{"formula": "LiMnO4P", "sg": "Pnma", "xc": "HSEsol", "theoretical Eg [eV]": 5.2}
{"formula": "YZr2Ga", "sg": "Cmcm", "case": "(110) surface, 8.3 Å film", "xc": "SCAN+rVV10", "near-Fermi-level density of states (DOS, window half-width ≈ 0.2 eV) [states/eV per atom]": 1.058}